Simulation summary

According to r2SCAN, Pt₂IrZn intermetallic (space group Cmmm) (on the lattice of Pt2NiZn) has an electron-phonon coupling constant λ of 0.404 and an electrons' mean free path at 300 K of 7.700 nm.
According to PBEsol, B2 LuZn (space group Pm-3m) has an electron-phonon coupling constant λ of 0.443 and an electrons' mean free path at 300 K of 3.933 nm.
At the PBEsol level, LuZnAl intermetallic (space group Imma) (on the lattice of LaZnAl) shows an electron-phonon coupling constant λ of 0.543 and an electrons' mean free path at 300 K of 4.583 nm.
At the PBEsol level, Hf₄CN₃ (space group Cmmm) (on the lattice of Ti4CN3) shows an electron-phonon coupling constant λ of 0.406 and an electrons' mean free path at 300 K of 13.78 nm.
According to r2SCAN, Ta₃Rh₅ intermetallic (space group Amm2) (on the lattice of Mo3Rh5) has an electron-phonon coupling constant λ of 0.789 and an electrons' mean free path at 300 K of 3.405 nm.
According to r2SCAN, Ta₃Mo intermetallic (space group P2/m) has an electron-phonon coupling constant λ of 0.770 and an electrons' mean free path at 300 K of 4.494 nm.
According to PBEsol, CoGe₂ (cobalt germanide) (space group Fm3̄m) has an electron-phonon coupling constant λ of 0.505 and an electrons' mean free path at 300 K of 6.089 nm.
According to PBEsol, Ga₂NP (space group R3m) (+2% uniaxial strain along [1-100]) (remark: doubtful) has an electron-phonon coupling constant λ of 0.123 and an electrons' mean free path at 300 K of 29.05 nm.
At the r2SCAN level, Sr₃InO (strontium indium oxide) (space group Pm3̄m) (remark: doubtful) shows an electron-phonon coupling constant λ of 0.524.